{"compound": "spinel CoCr2O4", "space_group": "Fd-3m, cubic", "method": "RPBE", "unit-cell volume [Å³]": 602.0, "number of atoms in the cell": 56}
{"compound": "BaPbHfZrO6", "space_group": "F-43m", "method": "SevenNet-l3i5 (machine-learned potential)", "unit-cell volume [Å³]": 595.6, "number of formula units Z": 4, "volume per atom [Å³]": 14.89}
{"compound": "O5 V2", "space_group": "P4/nmm, tetragonal", "method": "r2SCAN+U", "unit-cell volume (14 atoms) [Å³]": 179.6}
{"compound": "BaSr3O3", "space_group": "Imm2", "method": "HSE06", "unit-cell volume [Å³]": 775.0, "number of formula units Z": 4}
{"compound": "Bi1 Ca2 Na2 Sb1", "space_group": "P4mm, tetragonal", "method": "SCAN", "unit-cell volume (6 atoms) [Å³]": 212.9}
{"compound": "tetragonal BaTiO3", "space_group": "P4mm", "method": "SCAN", "unit-cell volume (Z = 1) [Å³]": 65.40}
{"compound": "ordered Cd0.8Zn0.2Se0.2S0.8", "space_group": "Cm, monoclinic", "method": "PET-OMAD-S (machine-learned potential)", "unit-cell volume [Å³]": 482.4, "number of atoms in the cell": 20, "volume per atom [Å³]": 24.12}
{"compound": "Co1 Fe2 P1", "space_group": "I-4, tetragonal", "method": "r²SCAN", "unit-cell volume (Z = 8) [Å³]": 357.8, "volume per atom [Å³]": 11.18}
{"compound": "CuH2C10O4F12", "space_group": "P-1", "method": "r2SCAN+rVV10", "unit-cell volume (Z = 1) [Å³]": 323.4}
{"compound": "CaLaC12", "space_group": "P4/mmm", "method": "rev-vdW-DF2", "unit-cell volume [Å³]": 196.9, "number of atoms in the cell": 14, "volume per atom [Å³]": 14.07}
{"compound": "Ag1 As1 Cl1 Ni1", "space_group": "R3m, rhombohedral", "method": "PBE", "unit-cell volume (hexagonal axes, Z = 3) [Å³]": 224.1}
{"compound": "Heusler TiFe2Sn", "method": "PET-OMat-S (machine-learned potential)", "unit-cell volume (Z = 4) [Å³]": 220.8}
{"compound": "Cu1 Ru2", "space_group": "P-3m1, trigonal", "method": "PBE", "unit-cell volume (Z = 1) [Å³]": 40.52}
{"compound": "Mg4 Pd3 Pt3 Ta2", "space_group": "P4/mmm, tetragonal", "method": "optPBE-vdW", "unit-cell volume [Å³]": 194.5, "number of formula units Z": 1}
{"compound": "Ga1 Ni1 Pd1 Si1 Sr1", "space_group": "Pma2, orthorhombic", "method": "HSE06", "unit-cell volume (Z = 4) [Å³]": 361.0}
{"compound": "Cl5 Cs2 F1 Si1", "space_group": "I4mm, tetragonal", "method": "LDA", "unit-cell volume [Å³]": 465.9, "number of atoms in the cell": 18, "volume per atom [Å³]": 25.89}
{"compound": "L12-ordered Fe3Pd", "method": "r²SCAN", "unit-cell volume (4 atoms) [Å³]": 52.01}
{"compound": "AuGeSb", "space_group": "F-43m", "method": "MS2", "unit-cell volume [Å³]": 272.8, "number of formula units Z": 4}
{"compound": "BaCu2Se2", "space_group": "Pnma", "method": "r2SCAN+rVV10", "unit-cell volume [Å³]": 425.6, "number of atoms in the cell": 20}
{"compound": "Cu3 Ir2 Mo3", "space_group": "R32, rhombohedral", "method": "r2SCAN+rVV10", "unit-cell volume (hexagonal axes, Z = 3) [Å³]": 332.7, "volume per atom [Å³]": 13.86}
{"compound": "Ca1 N1 Na1", "space_group": "P4_2/mmc, tetragonal", "method": "r²SCAN", "unit-cell volume [Å³]": 111.2, "number of atoms in the cell": 6, "volume per atom [Å³]": 18.53}
{"compound": "Al3 As2 Sb1", "space_group": "Cm, monoclinic", "method": "SevenNet-l3i5 (machine-learned potential)", "unit-cell volume [Å³]": 625.5, "number of formula units Z": 4, "volume per atom [Å³]": 26.06}
{"compound": "C1 Ge1 Pb2", "space_group": "R3m, rhombohedral", "method": "PBE", "unit-cell volume (hexagonal axes, Z = 3) [Å³]": 311.0, "volume per atom [Å³]": 25.92}
{"compound": "Al2 As5 Ga3", "space_group": "R3m, rhombohedral", "method": "PET-OMat-S (machine-learned potential)", "unit-cell volume (hexagonal axes) [Å³]": 711.1, "number of formula units Z": 3}
{"compound": "La5 Mg4 Zn4", "space_group": "I4/m, tetragonal", "method": "r²SCAN", "unit-cell volume [Å³]": 685.6, "number of formula units Z": 2}
{"compound": "K3 O6 Rb1 S1 Se1", "space_group": "P3m1, trigonal", "method": "r²SCAN", "unit-cell volume [Å³]": 231.4, "number of formula units Z": 1}
{"compound": "MgNi2Al", "space_group": "P4/mmm", "method": "mBEEF", "unit-cell volume [Å³]": 50.26, "number of atoms in the cell": 4, "volume per atom [Å³]": 12.57}
{"compound": "ScCuO3", "space_group": "Pbcm", "method": "PBEsol", "unit-cell volume [Å³]": 210.8, "number of atoms in the cell": 20}
{"compound": "NaRuO3", "space_group": "Fd-3m", "method": "r²SCAN", "unit-cell volume (80 atoms) [Å³]": 1027}
{"compound": "Ag6 F12 Ni1", "space_group": "R-3, rhombohedral", "method": "r²SCAN", "unit-cell volume (hexagonal axes) [Å³]": 802.0, "number of atoms in the cell": 57}
{"compound": "Ag1 Au1 Cu1", "space_group": "Imm2, orthorhombic", "method": "SOGGA", "unit-cell volume [Å³]": 89.22, "number of atoms in the cell": 6}
{"compound": "Cu1 O2 Zn1", "space_group": "P3m1, trigonal", "method": "PBE", "unit-cell volume [Å³]": 96.74, "number of formula units Z": 2, "volume per atom [Å³]": 12.09}